orthorhombic TeSeBr [Cmcm] | r2SCAN+rVV10 | field gradient Vzz (Te): -69.7 ×10²¹ V/m² | field gradient's asymmetry (Te): 0.01 | field gradient Vzz (Se): -7.11 ×10²¹ V/m² | field gradient's asymmetry (Se): 0.95 | field gradient Vzz (Br): -28.1 ×10²¹ V/m² | field gradient's asymmetry (Br): 0.44
monoclinic lanthanum neodymium nitride LaNd5N6 [C2/m] | r2SCAN (remark: 4f levels left out) | energy above hull: 4 meV/atom | density: 7.52 g/cm³
BaTe4O9 [C2/c] | HSE06 (remark: of the electrons alone, at long wavelengths) | refractive index: 1.94 | birefringence: 0.181
tetragonal intermetallic Fe2NbAl [P4/mmm] | r2SCAN | net moment: 0.00 μB per atom
monoclinic ordered KAlS1.5Te0.5 [C2] | r2SCAN | computed band gap: 3.83 eV
trigonal Sr3Ga3Ge2TaO14 [P321] | r2SCAN | energy of formation: -2.59 eV per atom
NiCu4Ga [C2/m] | r2SCAN | field gradient Vzz (Ni): 3.01 ×10²¹ V/m² | field gradient's asymmetry (Ni): 0.04 | quadrupole coupling size (Ni): 11.8 MHz | highest NQR line (Ni): 5.89 MHz | field gradient Vzz (Ga): -3.37 ×10²¹ V/m² | field gradient's asymmetry (Ga): 0.22
beta-NiB4O7 | r2SCAN+U | distance to the next valence band of its spin: 0.05 eV
melt-quenched amorphous silicon-selenium (9 at.% Si and 91 at.% Se) | r2SCAN+rVV10 (remark: a learned potential made the glass; this method failed its lab check; its conductivities tend to be low) | Allen-Feldman thermal conductivity (100 K): 0.123 W/(m K) | Allen-Feldman thermal conductivity (150 K): 0.129 W/(m K) | Allen-Feldman thermal conductivity (200 K): 0.131 W/(m K) | Allen-Feldman thermal conductivity (250 K): 0.132 W/(m K) | Allen-Feldman thermal conductivity (400 K): 0.134 W/(m K) | Allen-Feldman thermal conductivity (500 K): 0.134 W/(m K)
rhombohedral gallium titanium vanadium selenide GaTiV3Se8 [R3m] | r2SCAN | mean spins with what they induce (V): 2 μB
tetragonal ZnRuSbO6 [P4_2nm] | r2SCAN | bulk modulus: 199 GPa
HfNbMn4 [P63mc], double counting: fixed, bands: r2scan, kelvin: 600 | r2SCAN+DMFT at 600 K with a fixed double counting, paramagnetic | paramagnet's gap by DMFT: 0.0 eV | paramagnet's largest lasting local moment along one axis by DMFT: 1.04 μB | largest instantaneous local moment along one axis by DMFT: 2.32 μB
monoclinic CrClBr2 [C2/m] | LDA (remark: doubtful: it includes the strain energy of another functional's geometry) | energy of formation: -1.15 eV per atom
orthorhombic SnSe [Pnma] | r2SCAN + spin-orbit coupling (remark: The undoped crystal's own electrons and holes change the coefficient by 10 μV/K or more up to 10¹⁸ per cm³ at 900 K, and the second set's often at heavier doping and lower temperature too. Those values hang on the gap, and on giving electrons and holes the same relaxation time. r2SCAN usually makes a gap too narrow. HSE06 gives these bands a gap of 1.01 eV) | undoped Seebeck coefficient with scattering by density of states (600 K): -567 μV/K | undoped Seebeck coefficient with scattering by density of states (900 K): -378 μV/K
Sr2YGaCr2O7 [Ima2] | r2SCAN+U | mean Bader charge (Sr): 1.61 e | mean Bader charge (Y): 2.16 e | mean Bader charge (Ga): 1.84 e | mean Bader charge (Cr): 1.36 e | mean Bader charge (O): -1.42 e
triclinic barium titanium sulfide BaTi10S16 [P-1] | r2SCAN | states at the Fermi level per eV per atom of its element (Ba 5d): 0.056 | states at the Fermi level per eV per atom of its element (Ti 3d): 0.86 | states at the Fermi level per eV per atom of its element (S 3p): 0.065
monoclinic Ag9Ge2O8I [C2/m] | r2SCAN | plasma frequency: 0.49 eV | rms Fermi velocity: 1.93 ×10⁵ m/s | resistivity times mean free path: 492 ×10⁻¹⁶ Ω m² | lowest plasma frequency: 0.43 eV | highest plasma frequency: 0.52 eV | resistivity times mean free path along best axis: 404 ×10⁻¹⁶ Ω m²
tetragonal intermetallic Sc2NiRh [P4/mmm] | r2SCAN (remark: metallic, and in good metals electrons carry most of the heat) | bulk over shear modulus: 2.75 | longitudinal sound speed: 5.51 km/s | transverse sound speed: 2.73 km/s | mean sound speed: 3.06 km/s | Debye temperature: 361 K | minimum lattice thermal conductivity: 0.96 W/(m K)
orthorhombic intermetallic Hf6VZn5 [Cmmm] | r2SCAN | volume: 17.9 Å³ per atom
orthorhombic intermetallic MoRu6Al5 [Immm] | r2SCAN | computed band gap: 0.00 eV
ferroelectric orthorhombic HfO2, Sc–Ta complex (ScHf–TaHf) | HSE06 (remark: some electrons of Sc_Hf–Ta_Hf(-5) may be the host's own; Sc_Hf–Ta_Hf(-5) may not be converged; some electrons of Sc_Hf–Ta_Hf(-6) may be the host's own; Sc_Hf–Ta_Hf(-6) may not be converged) | transition level above valence band (-5/-6): 5.90 eV | transition level below conduction band (-5/-6): 0.19 eV
tetragonal intermetallic TaCoAl2 [P4/mmm], neutral Al-site vacancy (VAl), pure-element reservoirs, 32-atom supercell | PBEsol | defect formation energy: 3.29 eV
orthorhombic titanium nickel germanide TiNiGe [Pnma], hole transport | HSE06 + spin-orbit coupling | Seebeck coefficient at 300 K (doping 1e+18 per cm³): -32 μV/K | Seebeck coefficient at 300 K (doping 1e+19 per cm³): -32 μV/K | Seebeck coefficient at 300 K (doping 1e+20 per cm³): -18 μV/K | Seebeck coefficient at 300 K (doping 1e+21 per cm³): 46 μV/K
MgBeSi2C3 [P63/mmc] | r2SCAN | density: 3.08 g/cm³ | energy above competing phases: 95 meV/atom | cohesive energy: 5.52 eV/atom
triclinic Ba3Si2B6O16 [P-1] | r2SCAN | rms displacement along one axis at 298 K (Ba): 0.085 Å | rms displacement along one axis at 298 K (Si): 0.066 Å | rms displacement along one axis at 298 K (B): 0.073 Å | rms displacement along one axis at 298 K (O): 0.088 Å
manaksite (KNaMnSi4O10) | r2SCAN+U | net moment: 0.00 μB per atom
Ru, +3% uniaxial deformation along [11-20] | PET-OMAD-S (machine-learned potential) (remark: without LO-TO splitting) | top optical phonon: 261 cm⁻¹
triclinic nickel cobalt oxide NiCoO3 [P-1] | r2SCAN+U | volume: 9.1 Å³ per atom
tetragonal intermetallic FePd12Cu3 [P4/mmm] | r2SCAN (remark: metallic, and in good metals electrons carry most of the heat) | bulk over shear modulus: 3.23 | longitudinal sound speed: 4.77 km/s | transverse sound speed: 2.23 km/s | mean sound speed: 2.51 km/s | Debye temperature: 309 K | minimum lattice thermal conductivity: 0.88 W/(m K)
monoclinic Tl4TeBrF [P2_1/m] | r2SCAN+rVV10 | electrons per atom (filled shells, Te 5p): 4.3 | band centre from the valence band top (filled shells, Te 5p): -1.57 eV | electrons per atom (filled shells, Br 4p): 5.4 | band centre from the valence band top (filled shells, Br 4p): -2.75 eV | electrons per atom (filled shells, F 2p): 5.6 | band centre from the valence band top (filled shells, F 2p): -4.99 eV
Ti3AlCN MAX phase [P-3m1] | r2SCAN | energy of formation: -1.22 eV per atom
Cu3Au-type Pt3In | r2SCAN | electron phonon coupling lambda: 0.43 | three lowest branches share of lambda: 50 % | superconducting temperature: 0.30 K | superconducting temperature anisotropic: 0.36 K | superconducting temperature by McMillan's formula: 0.34 K | superconducting temperature by Allen and Dynes formula: 0.35 K